Calculated properties

| Crystal | Space group | Functional | Unit cell volume [Å³] | Number of atoms in the cell | Volume per atom [Å³] |
|---|---|---|---|---|---|
| Rb2PdAs2 | Cmcm | MACE-MPA-0 (machine-learned potential) | 637.2 | 20 | 31.86 |